Mg3NiPd12 in P4/mmm was studied in r2SCAN meta-GGA, where its magnetic moment equals 2.25 μB per formula unit.

Within DFT-LDA, NaLiReI6 in P312 (remark: not the ground state) is found to have a magnetic moment of 3.00 μB per formula unit.

Within r2SCAN meta-GGA, ZrBe2 intermetallic in I41/amd, #141 is found to have a magnetic moment of 0.00 μB per formula unit.

Within r²SCAN+rVV10, AlSiCN in Pmn21, #31 is found to have a magnetic moment of 0.00 μB per formula unit.